First-principles data

PET-MAD-S 1.6+D3(BJ) (machine-learned potential) predicts that monoclinic HBiSe$_2$O$_6$ (space group Cc) has a volume of the conventional unit cell of 582.5 Å³ and a number of atoms in the cell of 40.
DFT (r2SCAN) gives cubic TaAgO$_3$ (space group Pm$\bar{3}$m) a unit-cell volume of 61.99 Å³ and a number of atoms in the cell of 5.
DFT-PBE gives tetragonal SnAlPr (space group I4$_1$md) a conventional cell volume (12 atoms) of 318.1 Å³.
DFT-PBE gives LaCe (space group P4/nmm) a volume of the unit cell of 126.7 Å³ and a number of atoms in the cell of 4.